{"compound": "rhombohedral Pr₇BBr₁₂", "space_group": "No. 148", "method": "r2SCAN+rVV10", "cell volume per atom [Å^3/atom]": 32.3}